First-principles data

With PBEsol+DMFT, we obtain for Zr2NbCo2 [Immm] a Sommerfeld coefficient of 10.785 mJ/(mol K²).
Calculations on TiP4 [C2/m] with PBEsol+DMFT yield a Sommerfeld coefficient of 8.170 mJ/(mol K²).
Calculations on Ta2Nb4AsP5 [Cm] with PBEsol+DMFT yield a Sommerfeld coefficient of 1.82 mJ/(mol K²).
Calculations on NbFe2Si [Fm-3m] with PBEsol+DMFT yield a Sommerfeld coefficient of 22.620 mJ/(mol K²).
Calculations on CoNiAgSb4 [C2/m] (under biaxial strain of -1% in the (010) plane) with PBEsol+DMFT yield a Sommerfeld coefficient of 11.256 mJ/(mol K²).
Calculations on V3S3Se2Te [P3m1] with PBEsol+DMFT yield a Sommerfeld coefficient of 44.604 mJ/(mol K²).
With PBEsol+DMFT, we obtain for FeSe [P63/mmc] a Sommerfeld coefficient of 41.10 mJ/(mol K²). In experiments on FeSe (P4/nmm), the Sommerfeld coefficient is 5.74 mJ/(mol K²) (single crystal).
With PBEsol+DMFT, we obtain for Co2AlSi2 [P-3m1] (under biaxial strain of +1.5% in the (10-10) plane) a Sommerfeld coefficient of 3.945 mJ/(mol K²).
With PBEsol+DMFT, we obtain for LaRu2SiAs (100) [I4mm] (film thickness 6.3 Å) a Sommerfeld coefficient of 13.815 mJ/(mol K²).
Calculations on Heusler ZrPd2In with PBEsol+DMFT yield a Sommerfeld coefficient of 6.520 mJ/(mol K²).
Calculations on Nb5Si3 (pentaniobium trisilicide) [I4/mcm] (under an applied pressure of 4 GPa) with PBEsol+DMFT yield a Sommerfeld coefficient of 7.952 mJ/(mol K²).
With PBEsol+DMFT, we obtain for TiAl5 [Cmmm] a Sommerfeld coefficient of 10.650 mJ/(mol K²).
Calculations on TiCoB3 [Cmcm] with PBEsol+DMFT yield a Sommerfeld coefficient of 2.525 mJ/(mol K²).
Calculations on ordered MnP0.25As0.75 [Pm] (+3.6% axial strain along [001] at fixed cross-section) with PBEsol+DMFT yield a Sommerfeld coefficient of 20.48 mJ/(mol K²).
Calculations on Cr7Ga [I4/mmm] with PBEsol+DMFT yield a Sommerfeld coefficient of 15.472 mJ/(mol K²).
With PBEsol+DMFT, we obtain for AgCo2Sn4 [R-3m] a Sommerfeld coefficient of 10.955 mJ/(mol K²).
With PBEsol+DMFT, we obtain for Ti2SiSb3 [P-4m2] a Sommerfeld coefficient of 5.892 mJ/(mol K²).
With PBEsol+DMFT, we obtain for tetragonal Nb4N3 (-0.75% axial strain in the [110] direction) a Sommerfeld coefficient of 7.644 mJ/(mol K²).
With PBEsol+DMFT, we obtain for Heusler NbCo2Ga a Sommerfeld coefficient of 27.016 mJ/(mol K²).
Calculations on BaSrRh2O6 [P3m1] (+1.2% biaxial strain in the (0001) plane) with PBEsol+DMFT yield a Sommerfeld coefficient of 20.00 mJ/(mol K²).
Calculations on TaMoN [P4/nmm] with PBEsol+DMFT yield a Sommerfeld coefficient of 1.752 mJ/(mol K²).
With PBEsol+DMFT, we obtain for Co2CuIn2 [I4/mmm] (+2.4% axial strain in the [100] direction) a Sommerfeld coefficient of 86.60 mJ/(mol K²).
With PBEsol+DMFT, we obtain for TiPt3Se6Te2 [P3m1] a Sommerfeld coefficient of 11.29 mJ/(mol K²).
With PBEsol+DMFT, we obtain for Hf3TiN3 [R3m] a Sommerfeld coefficient of 13.909 mJ/(mol K²).
Calculations on LuNi6Se8 [Fm-3m] (lattice parameters set to LuCu6Se8 values) with PBEsol+DMFT yield a Sommerfeld coefficient of 556.2 mJ/(mol K²).
Calculations on Mg3NbIr4 [Cmmm] with PBEsol+DMFT yield a Sommerfeld coefficient of 5.680 mJ/(mol K²).
With PBEsol+DMFT, we obtain for Hf2NbSnS8 [P2/m] a Sommerfeld coefficient of 9.96 mJ/(mol K²).
Calculations on WMo2 [Fd-3m] with PBEsol+DMFT yield a Sommerfeld coefficient of 10.524 mJ/(mol K²).
With PBEsol+DMFT, we obtain for ZrTiNi2Ge4 [P4mm] (at 5 GPa) a Sommerfeld coefficient of 13.080 mJ/(mol K²).
Calculations on CoNi3 [P-6m2] with PBEsol+DMFT yield a Sommerfeld coefficient of 69.12 mJ/(mol K²).
Calculations on HfZrMoZn [P4mm] with PBEsol+DMFT yield a Sommerfeld coefficient of 8.288 mJ/(mol K²).
Calculations on the (10-10) surface of Mo2GaC MAX phase [P63/mmc] (5.3 Å film) with PBEsol+DMFT yield a Sommerfeld coefficient of 14.512 mJ/(mol K²).